Computed values

1. Zn7S3Te4 (Imm2): Stillinger-Weber (force field) unit cell volume (Z = 2) 690.4 Å³, volume per atom 24.66 Å³
2. tetragonal Hf₂Ir₂Co₂ZnIn (P4̄m2): TPSS unit cell volume 122.5 Å³, number of atoms in the cell 8
3. tetragonal Cs₂CoP₂O₇ (P4̄2₁m): PBE+U unit cell volume (24 atoms) 428.9 Å³
4. tetragonal TaCu (P4/mmm): PET-OMAD-S (machine-learned potential) unit cell volume 29.00 Å³, number of formula units Z 1, volume per atom 14.50 Å³
5. MgZn3Se2Te2 (P3m1): PBEsol+U+D3(BJ)+SOC unit cell volume 204.0 Å³, number of atoms in the cell 8
6. CaLaMg4 (Immm): GGA-PBEsol unit cell volume 336.2 Å³, number of formula units Z 2, volume per atom 28.02 Å³
7. RuPdP (F-43m): r²SCAN unit cell volume (Z = 4) 172.0 Å³, volume per atom 14.34 Å³
8. Cd3ZnTe4 (Cm): DFT-LDA unit cell volume 496.1 Å³, number of atoms in the cell 16, volume per atom 31.00 Å³
9. Ca2RuPt3 (R-3m): HSE unit cell volume (hexagonal axes, Z = 3) 329.3 Å³, volume per atom 18.29 Å³
10. tetragonal MoCoNiSi₆ (I4mm): GGA-PBE unit cell volume (Z = 2) 251.3 Å³
11. cubic MgNbCo₂ (Fm3̄m): GGA-PBEsol unit cell volume (Z = 4) 212.5 Å³, volume per atom 13.28 Å³
12. orthorhombic SrCeScO₄ (Cmc2₁): r2SCAN+U unit cell volume 409.1 Å³, number of atoms in the cell 28
13. tetragonal Li₂SrGeSe₄ (I4̄2m): CHGNet 0.3.0 (machine-learned potential) unit cell volume (16 atoms) 391.1 Å³
14. AgRhF4 (Cmmm): r2SCAN+D3(BJ) unit cell volume (12 atoms) 174.0 Å³
15. tetragonal PbMgSSe (P4̄m2): PET-OMAD-S (machine-learned potential) unit cell volume 240.6 Å³, number of atoms in the cell 8, volume per atom 30.08 Å³
16. cubic beryllium telluride (Pm3̄n): r²SCAN unit cell volume (12 atoms) 340.7 Å³, volume per atom 28.39 Å³